- γ′-Co3Nb: SevenNet-l3i5 (machine-learned potential) volume of the unit cell 48.61 Å³, number of atoms in the cell 4, volume per atom 12.15 Å³
- KN2Na2Ni2 in Immm: r2SCAN+rVV10 volume of the unit cell (Z = 2) 244.2 Å³
- C15H14N2O2 in P-1: r2SCAN+rVV10 volume of the unit cell 610.5 Å³, number of atoms in the cell 66
- O8TiZr3 in R-3m: GGA-PBEsol volume of the unit cell (hexagonal axes) 375.1 Å³, number of formula units Z 3
- SrSnH6 in Fm-3m: HSE06 volume of the unit cell (Z = 4) 600.2 Å³, volume per atom 18.76 Å³
- Cs2TlBiF6 in Fm-3m: PET-OMat-S (machine-learned potential) volume of the unit cell 985.0 Å³, number of formula units Z 4, volume per atom 24.63 Å³
- Rh2SiTi in Pnma: GGA-PBE volume of the unit cell (16 atoms) 232.5 Å³
- Cd2Hg2SSeTe2 in Amm2: LDA volume of the unit cell 473.6 Å³, number of formula units Z 2
- CSi5Sn2 in Cmm2: r²SCAN volume of the unit cell (16 atoms) 326.0 Å³
- B2 MnV: r²SCAN volume of the unit cell (Z = 1) 26.34 Å³, volume per atom 13.17 Å³
- InMn3NiZn in P3m1: r²SCAN volume of the unit cell (Z = 1) 90.48 Å³
- Al3N5ScY in Imm2: GGA-PBE volume of the unit cell 211.3 Å³, number of atoms in the cell 20, volume per atom 10.57 Å³